crystal  space group  system  method  result
Co2AlSi2  P-3m1  Sn substituting for Co, 1 in 12  HSE06  mean density of states in a window of roughly ±0.4 eV centred on EF 0.149 states/eV per atom
tetragonal FeO7RhSr3  I4mm  -  r2SCAN+U  volume 12.8 Å³ per atom